Formula & Space group & Functional & Plasma energy [eV] & rms Fermi velocity ⟨v_F²⟩^(1/2) [×10⁵ m/s] & Product of electrical resistivity ρ and carrier mean free path λ [×10⁻¹⁶ Ω m²] & Plasma frequency along the direction where it is lowest [eV] & Largest principal plasma frequency [eV] & Resistivity–mean free path product along the best axis [×10⁻¹⁶ Ω m²] \\
\hline
HfPtGa$_{2}$ & Cmcm, no. 63 & r2SCAN meta-GGA & 4.11 & 5.93 & 18.9 & 3.78 & 4.30 & 16.9 \\
Y$_{2}$Ru$_{2}$CP$_{2}$ & C2/m, no. 12 & r2SCAN meta-GGA & 3.48 & 3.72 & 16.6 & 2.64 & 4.08 & 12.7 \\
La$_{2}$PtZn$_{3}$ & Pmm2, no. 25 & r2SCAN meta-GGA & 3.52 & 4.14 & 18.1 & 2.88 & 3.90 & 14.3 \\
La$_{2}$CuAg & Pmc2$_{1}$, no. 26 & r2SCAN meta-GGA & 2.23 & 3.18 & 34.8 & 1.91 & 2.57 & 29.6 \\
Zr4AgAuN2 & Amm2 & r2SCAN meta-GGA & 3.08 & 4.48 & 24.5 & 2.53 & 3.51 & 19.3 \\
InTaI$_{6}$ & C2/m, no. 12 & r²SCAN+rVV10 & 0.50 & 3.39 & 782 & 0.10 & 0.82 & 298 \\
TaRh$_{2}$ & I4$_{1}$/amd, no. 141 & r2SCAN meta-GGA & 3.32 & 3.71 & 18.2 & 2.62 & 3.62 & 15.1 \\
Ba$_{2}$Au$_{3}$Ga & Fmmm, no. 69 & r2SCAN meta-GGA & 3.22 & 4.02 & 21.8 & 2.43 & 3.83 & 16.8 \\
Pd$_{8}$InSi$_{2}$ & C2/m, no. 12 & r2SCAN meta-GGA & 4.60 & 5.89 & 14.6 & 4.35 & 4.90 & 12.9 \\
Pr$_{2}$Pd$_{3}$Ge$_{5}$ & Ibam, no. 72 & r2SCAN meta-GGA & 3.09 & 4.64 & 27.1 & 2.46 & 3.45 & 22.4 \\
TaMo$_{5}$ & Cmmm, no. 65 & r2SCAN meta-GGA & 7.29 & 8.46 & 8.27 & 7.16 & 7.37 & 7.87 \\
Ba$_{2}$Pt$_{3}$Sn$_{5}$ & Ibam, no. 72 & r2SCAN meta-GGA & 3.56 & 5.76 & 23.6 & 3.10 & 3.85 & 20.8 \\
ordered Ta0.5Nb0.5CuAl & Amm2 & r2SCAN meta-GGA & 2.28 & 2.49 & 27.7 & 1.93 & 2.84 & 19.6 \\
Ba$_{2}$Mg$_{3}$In & R-3m, no. 166 & r2SCAN meta-GGA & 3.34 & 4.13 & 19.9 & 3.20 & 3.61 & 17.2 \\
Ni$_{2}$TaGa & P6$_{3}$/mmc, no. 194 & r2SCAN meta-GGA & 2.92 & 2.84 & 19.3 & 2.22 & 3.21 & 16.8 \\
MgTiPd4Zn2 & P4/mmm & r2SCAN meta-GGA & 4.92 & 5.11 & 11.3 & 3.75 & 5.41 & 9.23 \\
Ca$_{2}$Zn$_{2}$In & Cmmm, no. 65 & r2SCAN meta-GGA & 5.37 & 7.60 & 13.7 & 3.28 & 6.40 & 10.6 \\
Zr$_{6}$ON & R32, no. 155 & r2SCAN meta-GGA & 1.88 & 1.81 & 27.0 & 1.75 & 1.94 & 25.1 \\
IrTe$_{2}$S$_{6}$ & C2/m, no. 12 & r²SCAN+rVV10 & 1.64 & 3.43 & 65.0 & 1.04 & 2.20 & 36.0 \\
Cu$_{5}$Ga$_{2}$S$_{7}$ & C2, no. 5 & r2SCAN meta-GGA & 2.72 & 2.89 & 21.5 & 2.50 & 3.00 & 17.2 \\
YSc2Pd4Ga & R-3m & r2SCAN meta-GGA & 3.49 & 3.81 & 16.9 & 3.46 & 3.54 & 16.8 \\
Ca$_{9}$Ge$_{3}$N$_{2}$ & P-3m1, no. 164 & r2SCAN meta-GGA & 2.13 & 3.08 & 37.2 & 1.96 & 2.21 & 34.0 \\
HfPdAu & Cmmm & r2SCAN meta-GGA & 4.05 & 6.79 & 21.2 & 3.56 & 4.51 & 17.7 \\
Pd$_{7}$PtCu$_{4}$ & P-1, no. 2 & r2SCAN meta-GGA & 4.15 & 2.83 & 9.94 & 3.60 & 4.83 & 7.62 \\